First-principles data

Q: What does r2SCAN with HSE06 band edges give for a S vacancy defect in CdGa₄As₄S in R3m (in the growth that favours it most)?
A: The formation energy with Fermi level in mid gap is 1.14 eV.

Task: estimate the r2SCAN with HSE06 band edges result for a Mg vacancy defect in Na₄MgTeO₆ in C2 (in the growth that favours it most).
Answer: formation energy with Fermi level in mid gap 2.77 eV

Q: What does r2SCAN with HSE06 band edges give for Hg on Cu's site in Cu2HgSnS4 in I-42m (in the growth that favours it most) (remark: further charges may be stable)?
A: The formation energy with Fermi level in mid gap is 0.16 eV.

Task: estimate the r2SCAN+rVV10 with HSE06 band edges result for a Te vacancy defect in ordered Cd₀.₇₅Zn₀.₂₅Te in I4̄2m (in the growth that favours it most).
Answer: formation energy with Fermi level in mid gap 1.72 eV

Q: What does r2SCAN+rVV10 with HSE06 band edges give for a Sb-on-Sn substitution in Al₄SnSe₇ in Pc (in the growth that favours it most) (remark: further charges may be stable)?
A: The formation energy with Fermi level in mid gap is 0.80 eV.

Q: What does r2SCAN with HSE06 band edges give for Li on Be's site in BeSeO3·H2O in P212121 (in the growth that favours it most)?
A: The formation energy with Fermi level in mid gap is 0.10 eV.

Q: What does r2SCAN with HSE06 band edges give for an O vacancy defect in CaZn(CO₃)₂ in R3̄ (in the growth that favours it most)?
A: The formation energy with Fermi level in mid gap is 2.39 eV.

Q: What does r2SCAN with HSE06 band edges give for a Se-on-S substitution in RbBS₃ in P2₁/c (site 4e at 0.43 0.68 0.67, in the growth that favours it most) (remark: further charges may be stable)?
A: The formation energy with Fermi level in mid gap is 0.13 eV.